First-principles data

When the strontium magnesium copper antimonide Sr3Mg2Cu2Sb4 in P-3m1 is calculated with HSE06 + spin-orbit coupling, the undoped carriers of each sign (300 K) is 8.4e+13 per cm³, the undoped carriers of each sign (600 K) is 9.5e+16 per cm³ and the undoped carriers of each sign (900 K) is 1.4e+18 per cm³.